potassium strontium manganese oxide (KSr₅Mn₆O₁₈) (space group No. 193) by r²SCAN, harmonic, at constant volume -> Cv (r2SCAN, harmonic, T = 298 K) 585 J/(mol K)
calcium scandium selenide (Ca₃ScSe₄) (space group No. 65) by r²SCAN -> energy above hull (E_hull) 49 meV per atom, cohesive energy 4.70 eV atom⁻¹, total DOS at the Fermi energy 0.31 per eV per atom, unrenormalized Sommerfeld coefficient γ0 5.84 mJ/(mol K²), density 4.10 g/cm^3
ZnWO4 (space group P2/c) by r²SCAN -> Cv(50 K) 18.0 J/(mol K), Cv(100 K) 48.0 J/(mol K), Cv(200 K) 88.8 J/(mol K), Cv(298 K) 111.6 J/(mol K), Cv(600 K) 136.8 J/(mol K), Cv(1000 K) 144.6 J/(mol K); vs observed: heat capacity 125.5 J/(mol K) (298 K)
Y3RhB7 (space group Cmcm) by r²SCAN -> energy above hull (E_hull) 55 meV per atom, cohesive energy 6.21 eV atom⁻¹, total DOS at the Fermi energy 0.22 per eV per atom, unrenormalized Sommerfeld coefficient γ0 5.7 mJ/(mol K²), density 5.72 g/cm^3
D022 NbAl3 (space group I4/mmm) by PBEsol+DMFT -> Sommerfeld coefficient 1.720 mJ/(mol K²)
hafnium tantalum iron germanide (Hf₂TaFe₄Ge₄) (space group No. 71) by PBEsol+DMFT -> Sommerfeld coefficient 53.35 mJ/(mol K²)
Nb₄FeBi₂ intermetallic (space group No. 140) by r²SCAN -> energy above hull (E_hull) 29 meV per atom, cohesive energy 5.02 eV atom⁻¹, total DOS at the Fermi energy 0.42 per eV per atom, unrenormalized Sommerfeld coefficient γ0 6.86 mJ/(mol K²), density 9.93 g/cm^3, SOC-corrected formation energy -0.002 eV atom⁻¹
YAu₈Zn₂ intermetallic (space group No. 12) by r²SCAN -> energy above hull (E_hull) 22 meV per atom, cohesive energy 3.49 eV atom⁻¹, total DOS at the Fermi energy 0.21 per eV per atom, unrenormalized Sommerfeld coefficient γ0 5.5 mJ/(mol K²), density 15.31 g/cm^3, SOC-corrected formation energy -0.363 eV atom⁻¹
Y₂IrCu intermetallic (space group No. 123) by r²SCAN -> energy above hull (E_hull) 60 meV per atom, cohesive energy 5.39 eV atom⁻¹, total DOS at the Fermi energy 0.58 per eV per atom, unrenormalized Sommerfeld coefficient γ0 5.48 mJ/(mol K²), density 8.89 g/cm^3, SOC-corrected formation energy -0.565 eV atom⁻¹
titanium tantalum carbide (TiTa₃C₄) (space group No. 221) by r²SCAN -> Cv(50 K) 25.6 J/(mol K), Cv(100 K) 64.0 J/(mol K), Cv(200 K) 112.8 J/(mol K), Cv(298 K) 144.8 J/(mol K), Cv(600 K) 182.4 J/(mol K), Cv(1000 K) 192.8 J/(mol K)
alpha-TeO2 (space group P41212), element: O by harmonic phonons in HSE06 (as a correction to r²SCAN's) -> HSE06 ratio of the top to the bottom of the first phonon gap (1 if gapless) 1.46, ZPE (HSE06) 61.1 meV per atom, vibrational entropy at 298 K (HSE06) 70.2 J/(mol K), heat capacity at 298 K in the harmonic approximation (HSE06) 59.1 J/(mol K), average vibrational frequency of oxygen atoms with the HSE06 hybrid functional 403 cm^-1, HSE06 mean force constant of O 200 N/m; vs observed: standard entropy 16.99 cal/(mol K) (298 K), heat capacity 66.5 J/(mol K) (298 K)
VN2F4 (space group P-1) by PBEsol+DMFT -> Sommerfeld coefficient 20.272 mJ/(mol K²)
amorphous Zr53Hf32Si15 oxynitride with 38% N by r²SCAN+rVV10 (remark: a learned potential made the glass) -> vibrational entropy at 300 K 2.24 k_B per atom, zero-point energy per atom 73.9 meV per atom
calcium silver silicide (Ca₆Ag₃Si₅) (space group No. 8) by r²SCAN -> energy above hull (E_hull) 3 meV per atom, cohesive energy 3.68 eV atom⁻¹, total DOS at the Fermi energy 0.38 per eV per atom, unrenormalized Sommerfeld coefficient γ0 12.6 mJ/(mol K²), density 3.63 g/cm^3
Mo2Co3 (space group R-3m), on the lattice of Fe2Co3 by PBEsol+DMFT -> Sommerfeld coefficient 34.410 mJ/(mol K²)
Sc₁₃Hf₃ intermetallic (space group No. 38) by r²SCAN -> energy above hull (E_hull) 15 meV per atom, cohesive energy 4.45 eV atom⁻¹, total DOS at the Fermi energy 0.81 per eV per atom, unrenormalized Sommerfeld coefficient γ0 30.6 mJ/(mol K²), density 4.79 g/cm^3, SOC-corrected formation energy 0.011 eV atom⁻¹
Sc₈Cu₂Au intermetallic (space group No. 12) by r²SCAN -> energy above hull (E_hull) 118 meV per atom, cohesive energy 4.14 eV atom⁻¹, total DOS at the Fermi energy 0.64 per eV per atom, unrenormalized Sommerfeld coefficient γ0 16.6 mJ/(mol K²), density 4.89 g/cm^3, SOC-corrected formation energy -0.197 eV atom⁻¹
La5In2 (space group Ibam) by a learned potential, harmonic, at constant volume, without any electrons' part, on a structure that the potential relaxed and DFT didn't -> constant-volume heat capacity CV at 298 K (MLIP, harmonic approximation) 172.2 J/(mol K)
Y3Ni3Ir (space group Cmcm) by r²SCAN -> energy above hull (E_hull) 57 meV per atom, cohesive energy 5.26 eV atom⁻¹, total DOS at the Fermi energy 0.63 per eV per atom, unrenormalized Sommerfeld coefficient γ0 10.29 mJ/(mol K²), density 8.09 g/cm^3, SOC-corrected formation energy -0.486 eV atom⁻¹
Au4Sb2Te3 (space group C2/m) by r²SCAN+rVV10 -> energy above hull (E_hull) 75 meV per atom, cohesive energy 3.17 eV atom⁻¹, total DOS at the Fermi energy 0.45 per eV per atom, unrenormalized Sommerfeld coefficient γ0 9.54 mJ/(mol K²), density 10.85 g/cm^3, SOC-corrected formation energy -0.019 eV atom⁻¹
Nb₅Ru₆Al intermetallic (space group No. 71) by r²SCAN -> energy above hull (E_hull) 65 meV per atom, cohesive energy 6.52 eV atom⁻¹, total DOS at the Fermi energy 0.76 per eV per atom, unrenormalized Sommerfeld coefficient γ0 21.4 mJ/(mol K²), density 9.89 g/cm^3
BiS2 (space group C2/m) by r²SCAN+rVV10 -> Cv(50 K) 25.5 J/(mol K), Cv(100 K) 46.8 J/(mol K), Cv(200 K) 63.9 J/(mol K), Cv(298 K) 69.3 J/(mol K), Cv(600 K) 73.5 J/(mol K), Cv(1000 K) 74.4 J/(mol K)
Ta₄Mo intermetallic (space group No. 2) by PBEsol+DMFT -> Sommerfeld coefficient 12.410 mJ/(mol K²)
tantalum cobalt boride (TaCo₂B₂) (space group No. 139) by PBEsol+DMFT -> Sommerfeld coefficient 7.575 mJ/(mol K²)
Sc₆ZnP₂S₃ (space group No. 12) by r²SCAN -> energy above hull (E_hull) 64 meV per atom, cohesive energy 5.11 eV atom⁻¹, total DOS at the Fermi energy 0.35 per eV per atom, unrenormalized Sommerfeld coefficient γ0 9.8 mJ/(mol K²), density 3.69 g/cm^3
tantalum nickel silicide (TaNi₂Si₂) (space group No. 139) by PBEsol+DMFT -> Sommerfeld coefficient 4.885 mJ/(mol K²)
nickel sulfide (NiS₂) (space group No. 58), (100) surface, 13.6 Å slab by PBEsol+DMFT -> Sommerfeld coefficient 15.174 mJ/(mol K²)
Sc₁₁Ga₄Al₉ intermetallic (space group No. 65) by r²SCAN -> energy above hull (E_hull) 57 meV per atom, cohesive energy 4.18 eV atom⁻¹, total DOS at the Fermi energy 0.36 per eV per atom, unrenormalized Sommerfeld coefficient γ0 20.4 mJ/(mol K²), density 3.72 g/cm^3
silver zinc scandium selenide (AgZn₃ScSe₅) (space group No. 156) by PET-MAD, harmonic, on a structure that the potential relaxed and DFT didn't -> ω_upper/ω_lower of the lowest phonon gap (MLIP, 1 if none) 1, vibrational zero-point energy calculated with a machine learning force field 26.8 meV per atom, vibrational entropy at 298 K by a learned potential 384 J/(mol K)
CsMoTeO₆ (space group No. 149) by PBEsol+DMFT -> Sommerfeld coefficient 7.650 mJ/(mol K²)
molybdenum gallium carbide (Mo₂GaC) (space group No. 160) by PBEsol+DMFT -> Sommerfeld coefficient 4.820 mJ/(mol K²)
LaCuO3 (space group R-3c), -0.5% biaxial strain in the (0001) plane by PBEsol+DMFT -> Sommerfeld coefficient 3.655 mJ/(mol K²)